Formula; Symmetry; System; Functional; Formation energy with Fermi level in mid gap [eV]
TiFeRuSi; F-43m, #216; Al incorporated on the Si sublattice, in the growth that favours it most; r²SCAN with HSE06 band edges; -0.46